Calculated properties

According to DFT (PBEsol), CaAlNO (Pmc2$_1$) has a formation energy of -2.06 eV per atom. According to r²SCAN+rVV10, Be$_3$WN$_4$ (I-42m) has a formation energy of -1.00 eV per atom. According to r²SCAN+rVV10, GeIBr (P3m1) has a formation energy of -0.42 eV per atom. At the r²SCAN+rVV10 level, Bi$_2$O$_3$ (C2/c) shows a formation energy of -1.32 eV per atom. When Bi2O3 (monoclinic, P21/c) is measured, the formation enthalpy is -574 kJ/mol (298 K). According to DFT (r2SCAN), Ca$_2$Ir$_3$Sn$_5$ (Cmc2$_1$) has a formation energy of -0.53 eV per atom. According to DFT (r2SCAN), Ti$_2$Ni$_2$RhIrGa$_2$ (P-4m2) has a formation energy of -0.70 eV per atom. According to DFT (PBEsol), K$_3$H$_2$F (Immm) has a formation energy of -1.05 eV per atom. According to r²SCAN+rVV10, SnSi (C2/c) (treated as non-magnetic) has a formation energy of 0.04 eV per atom. At the rev-vdW-DF2 level, Hf2S2SeTe (Cm) shows a formation energy of -1.40 eV per atom. At the DFT (PBEsol) level, LuFe$_2$O$_4$ (R-3m) shows a formation energy of -2.01 eV per atom. At the DFT (PBEsol) level, CdGaAlSe$_2$TeS (P1) shows a formation energy of -0.62 eV per atom. At the DFT (r2SCAN) level, CaZrAs (Cmme) shows a formation energy of -0.65 eV per atom.